{"compound": "FeLa2LiO6", "space_group": "R-3", "method": "DFT-HSE06", "calculated electronic band gap [eV]": 2.7}
{"compound": "NdO1.09N0.27 in contact with GaN", "method": "DFT-r2SCAN", "remark": "a learned potential made the glass", "insulator mass density ρ [g/cm^3]": 6.409, "optical permittivity of the dielectric": 4.670}
{"compound": "CKN", "space_group": "Pnma", "method": "DFT-PBEsol", "remark": "without LO-TO splitting", "highest phonon wavenumber at q = 0 (without LO–TO splitting) [cm-1]": 2096}
{"compound": "CdCl5K3", "space_group": "I4/mcm", "method": "DFT-HSE06", "calculated direct band gap [eV]": 4.78, "calculated electronic band gap Eg with SOC included [eV]": 4.71}
{"compound": "Al5NbTi6", "space_group": "P2/m", "method": "MACE-MPA-0 (machine-learned potential)", "average volume per atom [Å^3/atom]": 17}
{"compound": "W52B40Hf8 glass", "method": "DFT-r2SCAN", "remark": "a learned potential made the glass", "phonon heat capacity Cv(500 K) in the harmonic approximation [kJ/(kg K)]": 0.199, "phonon heat capacity Cv(600 K) in the harmonic approximation [kJ/(kg K)]": 0.205}
{"compound": "Hg2MgSTe2", "space_group": "I-4m2", "system": "(110) in-plane biaxial strain of +1%, no out-of-plane cell relaxation", "method": "DFT-r2SCAN", "calculated electronic band gap [eV]": 0.5}
{"compound": "RuSc3", "space_group": "Pnma", "method": "DFT-r2SCAN", "imaginary part of the interband dielectric function at 3 eV": 17, "imaginary part of the interband dielectric function at 5 eV": 6.1}
{"compound": "MoSn2", "space_group": "I4/mcm", "method": "DFT-PBEsol", "B0 [GPa]": 131}
{"compound": "Al11Ti5", "space_group": "P4mm", "system": "under uniaxial strain of +2.4% in the [110] direction", "method": "DFT-r2SCAN", "mean density of states in a window of roughly ±0.4 eV centred on EF [states/eV per atom]": 0.444, "energy difference ΔE with respect to the unstrained lattice [meV atom⁻¹]": 5.639, "applied uniaxial stress (σ > 0 for tension) [GPa]": 4.851}
{"compound": "CuEuFeO5Ra", "space_group": "P4mm", "method": "DFT-HSE06", "largest sphere-integrated Eu moment magnitude [μB]": 5.94, "largest sphere-integrated Fe moment magnitude [μB]": 3.76, "largest sphere-integrated Cu moment magnitude [μB]": 0.67, "largest sphere-integrated O moment magnitude [μB]": 0.23}
{"compound": "Ca2CrO6Ti", "space_group": "P2_1/c", "method": "DFT-HSE06", "calculated electronic band gap [eV]": 2.1}
{"compound": "B2CoMn2", "space_group": "P4/mbm", "method": "DFT-r2SCAN", "EFG Vzz (Mn) [×10²¹ V/m²]": 1.30, "EFG asymmetry parameter η at the Mn site": 0.76, "magnitude of the Mn quadrupole coupling constant [MHz]": 10.4, "highest nuclear quadrupole resonance frequency of manganese [MHz]": 2.86, "EFG Vzz (Co) [×10²¹ V/m²]": 1.09, "EFG asymmetry parameter η at the Co site": 0.00}
{"compound": "ClI2Pr", "space_group": "Cmcm", "method": "r2SCAN+rVV10", "remark": "4f levels left out", "exfoliation energy normalised by in-plane area [meV/Å²]": 11.5, "energy of exfoliation [meV atom⁻¹]": 60, "exfoliation energy relative to a lower-energy bulk stacking [meV/Å²]": 12.5, "monolayer IP [eV]": 6.71, "electron affinity EEA of the free-standing monolayer [eV]": 3.52}
{"compound": "AlGa2N4Sc", "space_group": "I-4", "method": "DFT-PBEsol", "mass per unit volume [g/cm^3]": 4.694, "average distance from each atom to its closest neighbor [angstrom]": 1.940, "a-axis length [angstrom]": 4.553, "lattice constant c [angstrom]": 9.127, "average of the 4 shortest interatomic distances from the Ga site [angstrom]": 1.964}
{"compound": "NaO6P2Tl", "space_group": "C2/c", "method": "r2SCAN shifted to the HSE06 gap", "n(0)": 1.70, "high-frequency dielectric constant": 2.88, "optical constant n at 589 nm": 1.72, "long-wavelength birefringence": 0.026, "589 nm birefringence": 0.026, "νd": 40}
{"compound": "YbAl2", "space_group": "Fd-3m", "method": "DFT (LDA)", "formation enthalpy [eV atom⁻¹]": -0.5}
{"compound": "Bi2PSn4", "space_group": "R-3m", "method": "r2SCAN+rVV10", "color coordinate L*": 94, "CIELAB a*": 0.00, "b*": 1, "CIELAB chroma C*": 1}
{"compound": "F6NaPuTl", "space_group": "P-31c", "method": "r2SCAN+U", "formation enthalpy [eV atom⁻¹]": -3.2}
{"compound": "Fe4WZr", "space_group": "F-43m", "method": "DFT-r2SCAN", "absolute local spin moment on Zr including SOC [μB]": 0.28, "absolute local spin moment on Fe including SOC [μB]": 2.54, "total spin moment M_spin with spin–orbit coupling (SOC) [μB per formula unit]": 9.24}
{"compound": "C12H8BrCuN2", "space_group": "P-1", "method": "r2SCAN+rVV10", "elastic stiffness constant C45 [GPa]": -0.6, "elastic stiffness constant C46 [GPa]": -2.2, "elastic stiffness constant C56 [GPa]": -2.1}
{"compound": "wurtzite-kesterite Ag2S4SiZn", "method": "r2SCAN+rVV10", "mass per unit volume [g/cm^3]": 4.42, "decomposition energy (negative if stable) [meV atom⁻¹]": -12, "E_coh [eV atom⁻¹]": 3.75, "experiment": "density = 4.366 g/cm³ (monoclinic, calculated from X-ray cell)"}
{"compound": "Al2Pd8Sn", "space_group": "C2/m", "method": "DFT-r2SCAN", "B0 [GPa]": 160}
{"compound": "BiEuO5V", "space_group": "P-1", "method": "DFT-HSE06", "calculated direct band gap [eV]": 0.91}
{"compound": "N3VZn2", "space_group": "Cmc2_1", "system": "Ho-on-Zn substitution, chemical potentials set by the host's decomposition products", "method": "r2SCAN with HSE06 band edges", "remark": "further charges may be stable", "defect formation energy at the valence band maximum (q = +1) [eV]": -1.06, "defect formation energy at the valence band maximum (q = 0) [eV]": 1.25}
{"compound": "(11-21)-oriented Er3Si5 contact on (001)-oriented silicon, with germanium substituted for silicon at the interface", "system": "1.69×10¹⁴ atoms/cm²", "method": "DFT-r2SCAN", "remark": "an idealized interface; this method failed its lab check", "Schottky barrier height for electrons [eV]": 0.58, "φB,p [eV]": 0.20}
{"compound": "AuLaRhSn2", "space_group": "P4/nmm", "method": "DFT-r2SCAN", "bandwidth of hyperbolic dispersion [eV]": 0.00, "mean imaginary dielectric constant ε₂ due to interband transitions at wavelengths of 800 to 2500 nm": 28}
{"compound": "AgLa5", "space_group": "Cm", "method": "DFT-r2SCAN", "La 5d partial density of states at the Fermi level per eV per La atom": 1.05, "La 4f partial density of states at the Fermi level per eV per La atom": 0.11, "Ag 4d partial density of states at the Fermi level per eV per Ag atom": 0.074}
{"compound": "Al2O3-MgO glass (molar ratio 55:45)", "method": "r2SCAN with HSE06's shift", "remark": "a learned potential made the glass", "calculated Tauc optical gap [eV]": 5.047, "index of refraction (n) for 633 nm light": 1.665}
{"compound": "Co2PSi", "space_group": "C2/m", "system": "(110) slab, ISPIN = 1", "method": "DFT-r2SCAN", "E_surf [J m-2]": 1.6}
{"compound": "Fm-3m ZrB12(110) on Fd-3m La2Zr2O7(110)", "method": "r2SCAN+rVV10", "remark": "this method failed a lab check: work of separation", "ideal work of separation (W_sep) [J m-2]": 1.67}
{"compound": "Ga5NbTi6", "space_group": "Immm", "method": "DFT-r2SCAN", "magnetization M [μB/atom]": 0.1}